Li2In2SiS6 (Cc)
functional: r²SCANh
cell volume: 979.4 Å³
number of formula units Z: 4